r²SCAN+SOC gives n-type carriers in La₂O₆S [C2/c] a highest power factor over relaxation time (300 K) of 6.2 ×10¹⁰ W/(m K² s), a highest power factor over relaxation time (600 K) of 11 ×10¹⁰ W/(m K² s) and a highest power factor over relaxation time (900 K) of 12 ×10¹⁰ W/(m K² s).

LDA (VWN) predicts that GaMgP [P4/nmm] has a density of states within about 0.2 eV of the Fermi level of 0.378 states/eV per atom.

r²SCAN+rVV10 gives tetragonal BaTiO₃(100) on cubic KZnF₃(100) a work of separation of 2.05 J/m², a shortest distance across of 1.97 Å and an interface dipole of -2.51 eV.

r²SCAN+rVV10 predicts that IrTe₆Br₃ [R-3c] (absolute temperature 300 K) has a median free path (heat carriers) of 13 nm, a median speed (heat carriers) of 1.4 km/s and a median lifetime (heat carriers) of 7.9 ps.

r²SCAN+U gives CoLi₃Na₂O₄ [Pnnm] a bulk modulus of 77 GPa.

r²SCAN gives Al₂Sc₃Ge₄ [C2/m] a states at the Fermi level per eV per atom of its element (Sc 3d) of 0.60, a states at the Fermi level per eV per atom of its element (Al 3p) of 0.12, a states at the Fermi level per eV per atom of its element (Ge 4s) of 0.010 and a states at the Fermi level per eV per atom of its element (Ge 4p) of 0.15.

r²SCAN gives La4MgGa3 [P4/mmm] an interband ε2 (0.5 eV) of 43, an interband ε2 (0.75 eV) of 37, an interband ε2 (1 eV) of 50, an interband ε2 (1.25 eV) of 43, an interband ε2 (1.5 eV) of 32 and an interband ε2 (2 eV) of 23.

r²SCAN+rVV10 gives cubic ZnGa₂O₄(100) on face-centered cubic Pd(100) (remark: this method missed its lab check) an electronic permittivity of the film along the normal of 3.89.

r²SCAN predicts that Co3NiGa4 [P4/mmm] has a nearest neighbours (Co–Ga) of 2.46 Å and a nearest neighbours (Ni–Ga) of 2.49 Å.

r²SCAN gives Y2GaSi2 [C2/m] a states at the Fermi level per eV per atom of its element (Y 4d) of 0.63, a states at the Fermi level per eV per atom of its element (Ga 4s) of 0.028, a states at the Fermi level per eV per atom of its element (Ga 4p) of 0.12 and a states at the Fermi level per eV per atom of its element (Si 3p) of 0.15.

HSE predicts that MoWTaSi₆(110) surface [I4mm] (film 6.8 angstroms in thickness) (remark: doubtful: it includes the strain energy of another functional's geometry) has a surface energy of 2.50 J/m².

r²SCAN gives Zr₂CaBaO₆ [Cmmm] a distance to the next valence band of 0.01 eV.

a model fitted to full electron-phonon transport (PBEsol, on bands fitted to HSE06's, with spin-orbit coupling) predicts that MgLiNaS₂ [P3m1] has a best power factor with holes, as a mean over directions, by a model fitted to full matrix elements of 2.4 μW/(cm K²).

r²SCAN+rVV10 predicts that Ba2AuSb3 [Fmmm] has a colour CIELAB (L*) of 73, a colour CIELAB (a*) of 1, a colour CIELAB (b*) of 1 and a colour CIELAB (C*) of 1.

r²SCAN gives inverse Heusler RhFe₂Ge a density of 9.39 g/cm³, an energy above competing phases of 62 meV/atom, a cohesive energy of 4.88 eV/atom and a states at Fermi level of 0.56 per eV per atom.

r²SCAN+rVV10 gives C₆H₁₈N₄O₄ [P2₁/c] a nearest neighbours (H–O) of 0.98 Å, a nearest neighbours (H–N) of 1.01 Å, a nearest neighbours (C–H) of 1.09 Å and a nearest neighbours (C–O) of 1.27 Å.

r²SCAN+rVV10 gives La6Sb3AsP2 [C2/m] a formation energy of -1.65 eV per atom.

GFN1-xTB (tight binding) predicts that SnPb₄Se₂Te₃ [R3m] (-4.5% biaxial strain in (0001), no Poisson relaxation) has a lowest optical phonon at the zone centre (negative if imaginary) of 51.86 cm⁻¹.

r²SCAN gives CuPtPd₂ [Cmcm] a field gradient Vzz (Pd) of -0.92 ×10²¹ V/m², a field gradient's asymmetry (Pd) of 0.45, a quadrupole coupling size (Pd) of 14.7 MHz, a highest NQR line (Pd) of 4.26 MHz, a field gradient Vzz (Cu) of -0.37 ×10²¹ V/m² and a field gradient's asymmetry (Cu) of 0.47.

HSE06+D3 gives B₄C [Cm] a formation energy of -0.12 eV per atom. Experiment gives B4C (R-3m) a formation enthalpy of -71 kJ/mol (298 K).

r²SCAN gives PtIrNbTi [Pmmm] a volume of 15.5 Å³ per atom.

G0W0@HSE06 predicts that Li₂SO₄·H₂O [P2₁] (with r2SCAN cell and atomic positions) has a theoretical band gap of 10.24 eV.

r²SCAN gives HfNi14Ga [P4/mmm] a volume of 11.2 Å³ per atom.

r²SCAN+rVV10 gives orthorhombic Nb₃B₄(001) on orthorhombic SrCaGe(100) a shortest distance across of 2.49 Å and an interface dipole of 2.19 eV.